Calculated properties

PtAuSn8, (010) film, about 12 Å thick (on the ordered crystal's own axes), with Ga for the outermost Sn
functional: hybrid DFT (HSE06)
remark: doubtful: this k-mesh is coarse for a metal
work function Φ: 3.96 eV

Cu9O10 (P2/m)
functional: DFT (r2SCAN)
mass per unit volume: 5.54 g/cm3
crystal binding energy relative to isolated atoms: 4.05 eV/atom
D(EF): 0.16 per eV per atom

CaF2 (Fm-3m), +1% uniaxial strain along [001]
functional: DFT-PBEsol
elastic strain energy: 0.420 meV/atom
uniaxial normal stress (compression negative): 1.429 GPa

TiNb2 (P-3m1)
functional: DFT-PBEsol
Debye temperature (elastic): 298.1 K